First-principles data

According to r²SCAN, Y2Ag2Ga3 (Cmcm) has an interband ε2 averaged over 800–2500 nm of 30.

At the r²SCAN level, Sc4TiCo5 (P4/mmm, No. 123) shows an interband ε2 averaged over 800–2500 nm of 18.

According to r²SCAN+rVV10, Ca2InSbAs (P2_1/m, No. 11) has an interband ε2 averaged over 800–2500 nm of 16.

At the r²SCAN level, PuIr3B2 (P6/mmm, No. 191) shows an interband ε2 averaged over 800–2500 nm of 21.

At the r²SCAN level, NiPt2 (Immm, No. 71) shows an interband ε2 averaged over 800–2500 nm of 49.

At the r²SCAN level, Nb3SiC (Cmcm, No. 63) shows an interband ε2 averaged over 800–2500 nm of 42.

According to r²SCAN, ZrTiAu4 (P4/mmm, No. 123) has an interband ε2 averaged over 800–2500 nm of 27.

According to r²SCAN, Zr3Pd12In (P4/mmm, No. 123) has an interband ε2 averaged over 800–2500 nm of 20.

According to r²SCAN, Hf3Zr3ZnBi2 (P-62m, No. 189) has an interband ε2 averaged over 800–2500 nm of 27.

According to r²SCAN, ScCo2As2 (P4/nmm, No. 129) has an interband ε2 averaged over 800–2500 nm of 24.

At the r²SCAN level, Hf5Sn3N (P6_3/mcm, No. 193) shows an interband ε2 averaged over 800–2500 nm of 24.

According to r²SCAN, MgRh4In3 (I4/mmm, No. 139) has an interband ε2 averaged over 800–2500 nm of 22.